First-principles data

Within r²SCAN, tetragonal MgPPt5 (P4/mmm, tetragonal) is found to have a mass density of 16.09 g/cm^3, an E_compound − E_competing phases of -76 meV/atom, an atomisation energy per atom of 5.43 eV per atom and a DOS at the Fermi level of 0.39 per eV per atom.
Within r²SCAN, half-Heusler IrSnTi is found to have a mass density of 10.14 g/cm^3, an atomisation energy per atom of 5.69 eV per atom and a DOS at the Fermi level of 0.86 per eV per atom.
Within r2SCAN+rVV10, cubic Br6Rb2Re (Fm-3m, cubic) is found to have a mass density of 4.93 g/cm^3 and an atomisation energy per atom of 3.28 eV per atom.
Within PBE, double perovskite MnNiO6Tl2 is found to have a mass density of 9.10 g/cm^3, an E_compound − E_competing phases of 128 meV/atom and an atomisation energy per atom of 4.07 eV per atom.
Within r²SCAN, silver subfluoride (Ag2F) (P-3m1) is found to have a mass density of 8.77 g/cm^3, an E_compound − E_competing phases of -48 meV/atom, an atomisation energy per atom of 3.05 eV per atom and a DOS at the Fermi level of 0.11 per eV per atom. In experiments on it, the density is 8.6 g/cm³ (298 K).
RbInH2 (Cmcm) was studied in r²SCAN, where its mass density equals 3.53 g/cm^3 and its atomisation energy per atom equals 2.19 eV per atom.
PtTe2I6 (P-1) was studied in r2SCAN+rVV10, where its mass density equals 5.92 g/cm^3, its E_compound − E_competing phases equals 28 meV/atom and its atomisation energy per atom equals 2.37 eV per atom.
Within r²SCAN, tetragonal AlF6Lu (P4_2/mcm, tetragonal) is found to have a mass density of 6.02 g/cm^3, an E_compound − E_competing phases of 75 meV/atom and an atomisation energy per atom of 5.70 eV per atom.
triclinic Fe4O17Rb13 (P-1, triclinic) was studied in r2SCAN+U, where its mass density equals 3.90 g/cm^3 and its E_compound − E_competing phases equals 24 meV/atom.
Li2Hf2As3 (R-3m) was studied in r²SCAN, where its mass density equals 7.60 g/cm^3, its atomisation energy per atom equals 4.52 eV per atom and its DOS at the Fermi level equals 0.22 per eV per atom.
monoclinic Cs2FeGaS4 (C2/m, monoclinic) was studied in r²SCAN, where its mass density equals 3.49 g/cm^3, its E_compound − E_competing phases equals 34 meV/atom and its atomisation energy per atom equals 3.73 eV per atom.
Within r²SCAN, cubic FeLuNi4 (F-43m, cubic) is found to have a mass density of 9.95 g/cm^3, an E_compound − E_competing phases of 92 meV/atom, an atomisation energy per atom of 4.79 eV per atom and a DOS at the Fermi level of 0.92 per eV per atom.